According to HSE06+SOC, electron carriers in YBiMg2O6 [R3] has a peak relaxation-time-normalized power factor at 300 K of 2.9 ×10¹⁰ W/(m K² s), a peak relaxation-time-normalized power factor at 600 K of 7.5 ×10¹⁰ W/(m K² s) and a peak relaxation-time-normalized power factor at 900 K of 12 ×10¹⁰ W/(m K² s). At the r2SCAN level, MAX-phase Zr2GaC(0001) (slab: large) shows a H adsorption energy (r2SCAN) of -1.55 eV. At the r2SCAN+U level, Ba3NiSb2O9 [P-3m1] shows an ab-plane effective electron mass of 0.23 m₀ and an electron effective mass along c of 0.27 m₀. As measured, Sc2O3 (Ia-3) has a band gap of 6.0 eV (approximate). At the GW (G0W0 from PBE) level, Sc2O3 (scandium oxide) [R-3c] shows a calculated band-gap energy of 6.39 eV. According to r2SCAN+rVV10, C12H11ClN4O [P-1] has a ΔE_hull of 256 meV/atom, an atomisation energy per atom of 4.98 eV/atom and a ρ of 1.55 g/cm³. At the r2SCAN+rVV10 with HSE06 band edges level, the point defect C_O in Cs2O2 (cesium peroxide) [Immm] (in the growth regime where the defect forms most readily) shows a formation energy at the VBM for charge state 0 of 4.33 eV and a formation energy at the VBM for charge state -1 of 7.89 eV. According to LDA, Sn2S3 (tin sesquisulfide) [P-3m1] has a frequency of the lowest Γ-point optical mode (negative values denote imaginary frequencies) of 57.31 1/cm. According to r2SCAN, Hf3Ti2Pt3 [P63/mcm] has a mean atomic volume of 18.0 Å³/atom. According to r2SCAN with HSE06 band edges, the point defect v_Ir in MgTa2Ir3Sb3 [Cc] (4a site, fractional coordinates 0.36, 0.41, 0.11, growth limit where the defect forms most readily) has a formation energy ΔE_f with the Fermi level at the center of the bandgap of 1.59 eV. At the r2SCAN level, Tb5Ge3B [P63/mcm] shows a ρ of 8.20 g/cm³. According to r2SCAN with hybrid band edges, Al0.64Ti0.36O1.68 deposited on GaN(0001) (remark: a learned potential made the glass; doubtful; this method failed its lab check) has a valence band offset (VBO, barrier for holes from GaN into Al0.64Ti0.36O1.68) of 0.77 eV. At the HSE06 level, C18H18Br2N2O2 [P-1] shows a calculated minimum direct band gap of 4.44 eV and a calculated band gap including spin-orbit coupling of 4.42 eV. According to LDA, MgPtIn [F-43m] has a frequency of the lowest Γ-point optical mode (negative values denote imaginary frequencies) of 148.4 1/cm. According to r2SCAN+rVV10, CuC5O2N2H3Br [Pmc21] has an interband ε_2 at 0.5 eV of 0.54, an interband ε_2 at 0.75 eV of 0.15, an interband ε_2 at 1 eV of 0.03, an interband ε_2 at 1.25 eV of 0.00, an interband ε_2 at 1.5 eV of 0.09 and an interband ε_2 at 2 eV of 0.85. At the r2SCAN+rVV10 level, hexagonal Ti2AlC(0001)/tetragonal AgLaOS(001) (remark: this method failed a lab check: work of separation) shows an interfacial work of separation of 3.13 J/m^2. At the r2SCAN+SOC level, electron carriers in GeSe (germanium selenide) [R-3m] (remark: The undoped crystal's own electrons and holes change the coefficient by 10 μV/K or more up to 10¹⁹ per cm³ at 300 K, up to 10²⁰ at 600 K and up to 10²⁰ at 900 K, and the second set's often at heavier doping and lower temperature too. Those values hang on the gap, and on giving electrons and holes the same relaxation time. r2SCAN usually makes a gap too narrow. HSE06 gives these bands a gap of 0.23 eV) shows a thermopower at 900 K for a doping level of 1e+18 cm⁻³ of -79 μV K⁻¹, a thermopower at 900 K for a doping level of 1e+19 cm⁻³ of -97 μV K⁻¹, a thermopower at 900 K for a doping level of 1e+20 cm⁻³ of -184 μV K⁻¹ and a thermopower at 900 K for a doping level of 1e+21 cm⁻³ of -111 μV K⁻¹. At the r2SCAN level, Ti9C2O4(10-11) [P-3c1] shows a γ_surf of 2.12 J/m^2. At the r2SCAN level, the (111) surface of Mg3ZnO4 [P4/mmm] (ending in half a plane of ZnO over MgO) shows a perpendicular relaxation of the outermost oxygen atoms away from the slab's central plane of 0.13 Å and a perpendicular relaxation of the outermost zinc atoms away from the slab's central plane of 0.04 Å. At the HSE06 level, LaCuSb [P-6m2] (fixed LaPtSb cell) shows a frequency of the lowest Γ-point optical mode (negative values denote imaginary frequencies) of 65.68 1/cm. At the r2SCAN level, MgIn7 [Fm-3m] shows a shortest In–In bond length of 3.30 Å and a nearest-neighbour Mg–In distance of 3.30 Å. At the HISS level, Pb2SnZnSe4 [Pm] shows a calculated band-gap energy of 1.73 eV. According to r2SCAN, HfNiZn [P-62m] has a reflectance dip wavelength of 740 nm and a dip reflectance of 45 %. According to r2SCAN+rVV10, Pm-3m HfRu(110) on I4/mmm BaO2(001) has a shortest interatomic distance across the interface of 1.99 Å and an interface dipole potential step ΔV of -0.32 eV. According to CHGNet 0.3.0 (machine-learned potential), BiNiO3 [R3m] (remark: without LO-TO splitting) has a highest phonon wavenumber at q = 0 (without LO–TO splitting) of 486 1/cm. Experimentally, Sb2S3 (Pnma) has a smallest direct gap of 1.72 eV (single crystal, direct, optical absorption). At the evGW0 level, stibnite antimony trisulfide [Pnma] (using the r2SCAN-rVV10 relaxed structure) shows a calculated minimum direct band gap of 2.10 eV. At the r2SCAN level, Li2BiSe3(01-1) [P-1] shows a γ_surf of 0.19 J/m^2. At the HSE06 level, CoSbAs [P21/c] shows a calculated band-gap energy of 0.10 eV. At the r2SCAN level, BaTa2N4 [Cc] (remark: without LO-TO splitting) shows a highest phonon wavenumber at q = 0 (without LO–TO splitting) of 970 1/cm. At the HSE06 level, Cu2FeBr6 [C2/c] shows a calculated minimum direct band gap of 0.44 eV. At the r2SCAN level, CoRuIr3 [C2/m] shows a D(E_F) with spin-orbit interaction of 0.90 per eV per atom and a cohesive energy per atom with spin-orbit coupling (SOC) of 5.98 eV/atom. At the r2SCAN level, Ag6InAl2 [C2/c] shows an Ag 4d partial density of states at the Fermi level per eV per Ag atom of 0.048, an In 5s partial density of states at the Fermi level per eV per In atom of 0.14, an In 5p partial density of states at the Fermi level per eV per In atom of 0.37 and an Al 3p partial density of states at the Fermi level per eV per Al atom of 0.38. At the r2SCAN level, IrSiS [P21/c] shows an EFG V_zz (Si) of -6.98 ×10²¹ V/m², an electric field gradient asymmetry η at the silicon nucleus of 0.19, an EFG V_zz (S) of -2.13 ×10²¹ V/m², an electric field gradient asymmetry η at the sulfur nucleus of 0.96, a S quadrupolar coupling magnitude of 3.57 MHz and a highest ν_NQR(S) of 2.04 MHz.